DFT results

According to HSE06+SOC, holes in anti-Ruddlesden-Popper Ba4Sb2O has a highest power factor over relaxation time (300 K) of 4.3 ×10¹⁰ W/(m K² s), a highest power factor over relaxation time (600 K) of 9.4 ×10¹⁰ W/(m K² s) and a highest power factor over relaxation time (900 K) of 15 ×10¹⁰ W/(m K² s).